Simulation summary

Crystal; Space group; System; Method; Remark; Result; expt.
SrAu₂Al₂; P4/nmm, no. 129; -; r2SCAN, from the optical spectrum; -; plasma frequency ωp of the free electrons 4.98 eV; -
GdIrGe; Pnma, no. 62; -; r2SCAN meta-GGA; -; net magnetic moment μ 0.0 μ_B/atom; -
SrCuScTe₂Se; Cmcm, no. 63; -; r2SCAN meta-GGA; -; net magnetic moment μ 0.0 μ_B/atom; -
Gd₃Mg; I4/mmm, no. 139; -; DFT (PBE); -; "density ρ 6.75 g/cc; formation energy with respect to competing phases 47 meV/atom; atomization energy per atom 3.14 eV atom⁻¹; electronic density of states at the Fermi level N(EF) 1.32 per eV per atom"; -
zinc-blende ZnO; -; under uniaxial strain of +2.4% in the [110] direction; DFT-LDA; -; "mh* (harmonic average over directions) 0.325 mₑ; strain energy 2.265 meV/atom; uniaxial stress (+ tensile, − compressive) 2.632 GPa"; unstrained ZnO (P63mc): hole mass = 0.59 m_e (overall value)
CsBi; P2₁/c, no. 14; -; DFT (PBE); -; E_form -0.4 eV atom⁻¹; -
Rb₂SbF₅; I4mm, no. 107; -; r2SCAN meta-GGA; -; E_form -2.8 eV atom⁻¹; -
SrPd₂H₃; I4/mmm, no. 139; -; r2SCAN meta-GGA; -; "formation energy with respect to competing phases 27 meV/atom; electronic density of states at the Fermi level N(EF) 0.11 per eV per atom"; -
ReBe4Si; F-43m; -; anisotropic Eliashberg theory in r2SCAN; -; superconducting transition temperature from anisotropic Eliashberg theory with the r2SCAN functional 9.1 K; -
Na₂GeO₃; Cmc2₁, no. 36; -; r2SCAN+rVV10; -; net magnetic moment μ 0.0 μ_B/atom; -
SnSb₂Te₄; R3̄m, no. 166; two-dimensional (2D) nanosheet, 2-layer; rev-vdW-DF2; doubtful; energy of cleavage 0.4 J m⁻²; -
SrPbTeO₆; P312, no. 149; -; HSE06 hybrid DFT; -; calculated minimum direct band gap 3.50 eV; -
NbP₂; C2/m, no. 12; -; r2SCAN+rVV10; -; cell volume per atom 16 Å³/atom; -
VRu2Rh; Cmcm; -; r2SCAN meta-GGA; -; "density ρ 10.98 g/cc; atomization energy per atom 5.92 eV atom⁻¹; electronic density of states at the Fermi level N(EF) 0.70 per eV per atom"; -
VTaN₂; Imm2, no. 44; -; PET-OMat-S (machine-learned potential); -; E_form -1.2 eV atom⁻¹; -
Mn2FeCo3Si3; Amm2; -; r2SCAN meta-GGA; -; "density ρ 6.69 g/cc; formation energy with respect to competing phases 67 meV/atom; atomization energy per atom 4.74 eV atom⁻¹; electronic density of states at the Fermi level N(EF) 0.49 per eV per atom"; -